Computed values

compound, space group, theory, mean local plus induced spin moment per Ag atom [μB]
WTiAgO₆, "C2/c, #15", r2SCAN, 0.83